Simulation summary

## BaSrMgAs<sub>2</sub> (Cmc2<sub>1</sub>), temperature: 300 K
r2SCAN+rVV10 results
lattice thermal conductivity: 2.5 W/m·K
lattice thermal conductivity without isotope scattering: 2.5 W/m·K
κ<sub>lat</sub> (grain size 100 nm): 1.7 W/m·K
lattice contribution to the thermal diffusivity: 1.9 mm²/s
isochoric volumetric heat capacity: 1.32 MJ/(m³ K)
anharmonic phonon line width in % of frequency (heat-capacity-weighted average): 1.4

## monolayer SnO on Ir(111)
r2SCAN+rVV10 results
ideal work of separation (unrelaxed): 2.140 J m-2
out-of-plane spacing between the 2D layer and the electrode: 2.337 Å
WF of the contact: 5.642 eV
shift of the vacuum level caused by the 2D overlayer: -1.704 eV

## Rb<sub>2</sub>Hg<sub>2</sub>Te<sub>2</sub>S (C2/m)
r2SCAN+rVV10 results
formation enthalpy: -0.72 eV atom⁻¹

## Pt<sub>3</sub>In<sub>4</sub> (R-3m)
r2SCAN results
compression modulus: 113 GPa

## BaAlGaPo<sub>4</sub> (I222)
MS0 results
hole effective mass (harmonic mean over directions): 0.215 m_0

## U<sub>2</sub>RuGa<sub>8</sub> (P4/mmm)
r2SCAN results
average QTAIM charge of U: 1.21 e
average QTAIM charge of Ru: -0.94 e
average QTAIM charge of Ga: -0.18 e

## LaRh<sub>6</sub>Ge<sub>4</sub> (P-6m2)
PBEsol results
atomic volume: 15.5 A^3/atom

## Ta2Mo9 (C2/m)
PBEsol results
computed electronic band gap: 0.00 eV

## Ti2AlC MAX phase (P63/mmc), -3% uniaxial strain along [1-100]
PBEsol+DMFT results
largest long-lived d-shell local moment in the paramagnetic state: 0.076 Bohr magnetons
max. d-shell μ<sub>inst</sub>: 1.553 Bohr magnetons
quasiparticle mass enhancement 1/Z: 1.101

## La₃CuSnSe₇ (P6₃, #173), [112̄0] axis strained uniaxially by -3%
HSE06 results
computed electronic band gap: 2.13 eV

## ScTiTaMoC<sub>4</sub> (P6<sub>3</sub>mc), spin-orbit: if heavy
Ziman's formula (on r2SCAN's electron-phonon coupling, with PBEsol's spin-orbit correction) results
phonon-limited temperature coefficient of resistivity α (300 K): 0.483 % per K

## CaSc<sub>2</sub>Pt<sub>3</sub> (P4/mmm)
vdW-DF2 results
DOS near E<sub>F</sub> (about ±0.2 eV): 0.553 states/eV per atom

## Co<sub>2</sub>Mn<sub>3</sub>O<sub>8</sub> (Pmn2<sub>1</sub>), temperature: 300 K
r2SCAN+U results
frequency below which phonons contribute 50% of κ<sub>L</sub>: 84 cm⁻¹
frequency below which phonons contribute 90% of κ<sub>L</sub>: 154 cm⁻¹

## P42/ncm AuBr(001) on F-43m AlAs(100), fit 2
r2SCAN+rVV10 results
W<sub>sep</sub>: 0.311 J m-2
d<sub>min</sub> (film–substrate): 3.04 Å
interfacial dipole: -1.18 eV

## cotunnite-type strontium hydride
r2SCAN results
E<sub>coh</sub>: 2.82 eV atom⁻¹
lab value: cohesive energy 2.69 eV per atom

## LiInP (P-3m1)
PBEsol+D3(BJ) results
hole effective mass (harmonic mean over directions): 0.192 m_0

## GaIn<sub>2</sub>P<sub>3</sub> (Imm2)
PBEsol results
transverse wave speed c<sub>T</sub> in a polycrystalline solid: 2.854 km s⁻¹
Debye temperature from elastic constants: 330.4 K

## MgGaAlS<sub>4</sub> (I-4)
r2SCAN results
mean Mg on-site force constant: 108 N/m
mean Ga on-site force constant: 186 N/m
mean Al on-site force constant: 215 N/m
mean S on-site force constant: 152 N/m

## NbSiSb (P4/nmm), holes
r2SCAN + SOC results
remark: The undoped crystal's own electrons and holes change the coefficient by 10 μV/K or more up to 10²¹ per cm³ at 300 K, up to 10²¹ at 600 K and up to 10²¹ at 900 K, and the second set's often at heavier doping and lower temperature too. Those values, of which some even have their sign reversed, hang on the overlap, and on giving electrons and holes the same relaxation time. HSE06 gives these bands no gap
(S²σ/τ)_max at T = 900 K: 0.14 ×10¹⁰ W/(m K² s)

## Y12Co6Zn (Im-3)
r2SCAN results
electric field gradient V<sub>zz</sub> at Zn: 0.00 ×10²¹ V/m²

## Pt<sub>12</sub>Co<sub>2</sub>Ni (I4/m)
PBEsol results
formation enthalpy: -0.03 eV atom⁻¹

## CaLa2TiO6 (P21/c)
r2SCAN results
Fröhlich coupling constant α for electrons: 3.82
polaronic binding energy of a conduction electron: 276 meV
electron-polaron mass m<sub>pol</sub>: 5.1 m_0
mean polar LO phonon energy: 69 meV

## Fe<sub>5</sub>Co<sub>6</sub>Ge (Immm)
r2SCAN results
net magnetization: 2.12 μ_B/atom

## AgZn2InS4 (I-42m), holes
r2SCAN + SOC results
Seebeck coefficient at 300 K and a carrier concentration of 1e+18 cm⁻³: 584 μV K⁻¹
Seebeck coefficient at 300 K and a carrier concentration of 1e+19 cm⁻³: 387 μV K⁻¹
Seebeck coefficient at 300 K and a carrier concentration of 1e+20 cm⁻³: 203 μV K⁻¹
Seebeck coefficient at 300 K and a carrier concentration of 1e+21 cm⁻³: 86 μV K⁻¹